Ca2AuN (space group Cmcm)
functional: r2SCAN+SOC
remark: The undoped crystal's own electrons and holes change the coefficient by 10 μV/K or more up to 10²⁰ per cm³ at 300 K, up to 10²⁰ at 600 K and up to 10²¹ at 900 K, and the second set's often at heavier doping and lower temperature too. Those values, of which some even have their sign reversed, hang on the overlap, and on giving electrons and holes the same relaxation time. r2SCAN can close a real gap. HSE06 gives these bands no gap
intrinsic thermopower at 300 K: 23 μV K⁻¹
intrinsic thermopower at 600 K: 2 μV K⁻¹
intrinsic thermopower at 900 K: -16 μV K⁻¹

In2CuCa (space group Cmcm)
functional: DFT (r2SCAN)
remark: metallic, and in good metals electrons carry most of the heat
electronic heat conductivity λe at 300 K by the Wiedemann–Franz–Lorenz law: 50 W/mK
Pugh's ratio B/G: 1.58
longitudinal elastic wave velocity (vl): 4.12 km s⁻¹
sound velocity vT (shear mode): 2.41 km s⁻¹
Debye velocity: 2.67 km s⁻¹
Debye temperature: 284 K
minimum lattice thermal conductivity: 0.63 W/mK

monoclinic HfO2 (space group P2_1/c), F_i defect
functional: hybrid DFT (HSE06)
remark: F_i(+1) can rearrange into a lower defect; F_i can rearrange into a lower defect
μ_spin(q = +1): 2 Bohr magnetons

NiPtBa6 (space group P-31c)
functional: PET-OMat-S (machine-learned potential)
K0: 13 GPa

alpha-Al2SrO4, Cr_Al defect, position 2a, x/a = 0.22, y/b = 0.32, z/c = 0.71
functional: r2SCAN with HSE06 band edges
(+3/+2) defect level above the top of the valence band: 0.17 eV
(+3/+2) defect level below the bottom of the conduction band: 5.79 eV
(+2/+1) defect level above the top of the valence band: 1.33 eV
(+2/+1) defect level below the bottom of the conduction band: 4.63 eV
(+1/0) defect level above the top of the valence band: 3.70 eV
(+1/0) defect level below the bottom of the conduction band: 2.25 eV

ReRbF8 (space group P4/nmm)
functional: DFT (r2SCAN)
average electron effective mass: 13.00 m0

C12H12N2O2S2Zn (space group Fdd2)
functional: r2SCAN+rVV10
distance between the nearest hydrogen and carbon atoms: 1.08 Å
distance between the nearest carbon and oxygen atoms: 1.30 Å
distance between the nearest nitrogen and carbon atoms: 1.36 Å
distance between the nearest carbon and sulfur atoms: 1.73 Å
distance between the nearest zinc and oxygen atoms: 1.96 Å

antiperovskite AlDy3C
functional: DFT (r2SCAN)
vibrational free energy F_vib at T = 50 K: 33 meV atom⁻¹
vibrational free energy F_vib at T = 100 K: 28 meV atom⁻¹
vibrational free energy F_vib at T = 200 K: 7 meV atom⁻¹
vibrational free energy F_vib at T = 298 K: -25 meV atom⁻¹
vibrational free energy F_vib at T = 600 K: -165 meV atom⁻¹
vibrational free energy F_vib at T = 1000 K: -409 meV atom⁻¹

Cs3SbBr6 (space group P4_2/m)
functional: r2SCAN+rVV10
average electron effective mass: 0.79 m0

Cd2Zn2TeSe3 (space group C2)
functional: r2SCAN+rVV10
hole effective mass at 20° from the normal to the ab plane: 0.36 m0
m*h,b: 0.67 m0
hole effective mass mh* at 20° from [100]: 1.5 m0

Heusler AlPt2Sc
functional: DFT (r2SCAN)
bare Drude plasma energy: 6.45 eV
lowest plasmon frequency: 14.71 eV
quasi-static Q_LSPR (−ε1/ε2) at 633 nm: 2.1
solar-weighted absorptance of an optically thick sample: 31 %
visible transmittance T_vis at a film thickness of 10 nm: 60 %
interband ε2 averaged over 800–2500 nm: 36

CaMg6Si2 (space group P4/mmm)
functional: DFT (r2SCAN)
CIE L*: 86
redness (a*): -2
CIE b*: 0.00
chroma in the CIE L*a*b* colour space: 2